1. CuN3 in No. 141: r²SCAN+rVV10 and r²SCAN average high-frequency dielectric constant ε∞ 6.74
2. BiO9V3 in No. 20: r2SCAN meta-GGA average high-frequency dielectric constant ε∞ 4.41